DFT results

We ran Boltzmann equation in r²SCAN, with Mg's mass set to 112.4 on SnMg2SiP4 [I-4] (temperature: 300, mass of: Mg, mass: 112.4) and found that its share of κ_lat due to interband phonon tunnelling at 300 K (r2SCAN, Boltzmann equation, mass substitution on one element) is 0.35 %, its four-phonon scattering fraction for heat-carrying modes at 300 K from the Boltzmann transport equation with r2SCAN and an altered atomic mass for one element is 7.6 %, its Λ_50 at 300 K (phonon BTE, r2SCAN, mass of one element changed) is 334.6 nm, its r2SCAN phonon thermal conductivity in the a direction at 300 K from Boltzmann transport theory with one element's mass artificially altered is 15.01 W/m·K, its κ_L along b at 300 K (r2SCAN, phonon BTE, modified mass for one element) is 15.01 W/m·K and its κ_ph ∥ c (300 K, phonon BTE, DFT-r2SCAN, modified mass for one element) is 14.59 W/m·K. When chalcopyrite copper aluminum diselenide (temperature: 300, mass of: Al, mass: 69.7) is calculated with Boltzmann equation in r²SCAN, with Al's mass set to 69.7, the share of κ_lat due to interband phonon tunnelling at 300 K (r2SCAN, Boltzmann equation, mass substitution on one element) is 1.65 %, the four-phonon scattering fraction for heat-carrying modes at 300 K from the Boltzmann transport equation with r2SCAN and an altered atomic mass for one element is 16.3 %, the Λ_50 at 300 K (phonon BTE, r2SCAN, mass of one element changed) is 268.9 nm, the r2SCAN phonon thermal conductivity in the a direction at 300 K from Boltzmann transport theory with one element's mass artificially altered is 6.85 W/m·K, the κ_L along b at 300 K (r2SCAN, phonon BTE, modified mass for one element) is 6.85 W/m·K and the κ_ph ∥ c (300 K, phonon BTE, DFT-r2SCAN, modified mass for one element) is 7.69 W/m·K.